DFT results

Q: What does r²SCAN give for orthorhombic Zn4ZrY (space group Pmmm)?
A: The interband ε2 (3 eV) is 8.6 and the interband ε2 (5 eV) is 9.9.

Task: estimate the r²SCAN result for the β-tungsten disilicide(10-10) surface (terminated by a half-occupied layer of W, with 2 Si beneath).
Answer: tensile surface stress averaged over directions 2.9 N/m

Task: estimate the r2SCAN+U+rVV10 result for triclinic MnC4H4O4·4H2O (space group P-1).
Answer: elastic constant (C11) 66.9 GPa, elastic constant (C12) 30.1 GPa, elastic constant (C13) 43.2 GPa, elastic constant (C22) 41.1 GPa, elastic constant (C23) 31.9 GPa and elastic constant (C33) 93.5 GPa

Q: What does r2SCAN with spin–orbit coupling give for electrons as charge carriers in hexagonal Ni3MgB2 (space group P6_422) (remark: The undoped crystal's own electrons and holes change the coefficient by 10 μV/K or more up to 10²¹ per cm³ at 300 K, up to 10²¹ at 600 K and up to 10²¹ at 900 K, and the second set's often at heavier doping and lower temperature too. Those values, of which some even have their sign reversed, hang on the overlap, and on giving electrons and holes the same relaxation time. r2SCAN can close a real gap)?
A: The Seebeck coefficient at 600 K (doping 1e+18 per cm³) is 35 μV/K, the Seebeck coefficient at 600 K (doping 1e+19 per cm³) is 34 μV/K, the Seebeck coefficient at 600 K (doping 1e+20 per cm³) is 32 μV/K and the Seebeck coefficient at 600 K (doping 1e+21 per cm³) is 9 μV/K.

Q: What does r²SCAN give for tetragonal sodium tantalate?
A: The bulk modulus is 155 GPa.

Task: estimate the GGA-PBEsol result for Ge2Si (space group I-4m2).
Answer: volume 22 Å³/atom

Q: What does r²SCAN give for a random alloy of Y0.625Bi0.375VO4 (space group I41/amd)?
A: The mixing energy is 3.1 meV/atom, the interaction parameter is 0.078 eV per shared site, the density is 5.03 g/cm³ and the volume above Vegard's law is 0.0 %.

Task: estimate the r²SCAN result for monoclinic Lu3GdS6 (space group P2_1/m).
Answer: elastic constant (C46) -0.1 GPa

Task: estimate the a learned potential, on a structure that the potential relaxed and DFT didn't result for tetragonal PdK2SiTe4 (space group I4/mcm).
Answer: volume by a learned potential, on a structure that it relaxed and DFT didn't 30.74 Å³ per atom, formation energy by a learned potential, on a structure that it relaxed and DFT didn't -0.687 eV per atom and energy above rivals by a learned potential, on a structure that it relaxed and DFT didn't 18 meV per atom

Task: estimate the r2SCAN with spin–orbit coupling result for electrons as charge carriers in tetragonal Sn2CdBeAs4 (space group I-4) (remark: The undoped crystal's own electrons and holes change the coefficient by 10 μV/K or more up to 10¹⁸ per cm³ at 900 K, and the second set's often at heavier doping and lower temperature too. Those values hang on the gap, and on giving electrons and holes the same relaxation time. r2SCAN usually makes a gap too narrow. HSE06 gives these bands a gap of 0.77 eV).
Answer: Seebeck coefficient at 900 K (doping 1e+18 per cm³) -237 μV/K, Seebeck coefficient at 900 K (doping 1e+19 per cm³) -280 μV/K and Seebeck coefficient at 900 K (doping 1e+20 per cm³) -160 μV/K

Task: estimate the r2SCAN+rVV10 result for rhombohedral InBa2KI6 (space group R3).
Answer: energy of formation -1.6 eV/atom

Task: estimate the SevenNet-l3i5 (machine-learned potential) result for trigonal In3Au3Ni3Cu (space group P3m1).
Answer: volume 18 Å³/atom

Q: What does r2SCAN+U shifted to the HSE06 gap give for monoclinic CrSrBaO4 (space group P2_1/m)?
A: The onset of direct absorption at 1 per μm is 3.63 eV, the calculated onset above band gap is 0.10 eV, the onset of direct absorption at 10 per μm is 3.81 eV, the direct absorption at 589 nm is 0.00 per μm and the efficiency of an ideal solar cell 0.5 μm thick by direct absorption is 0.8 %.

Task: estimate the r²SCAN result for orthorhombic Ho2Si2O7 (space group Pnma).
Answer: highest phonon frequency 1078 cm-1, highest longitudinal phonon frequency at gamma 1078 cm-1, mean phonon frequency 448 cm-1, Debye temperature of the mean phonon frequency 859 K, widest phonon gap 182 cm-1 and zero point energy 83.2 meV/atom

Task: estimate the r²SCAN result for rhombohedral NaSbSe2 (space group R-3m) (+1.5% biaxial strain in the (11-20) plane, other dimensions held).
Answer: lowest optical phonon at the zone centre (negative if imaginary) 29.70 cm⁻¹

Task: estimate the LAK result for CdI2-type manganese iodide.
Answer: spin moment of Mn 4.58 μB
In experiments on it, the ordered moment is 4.6 μB (hexagonal, for Mn, neutron diffraction).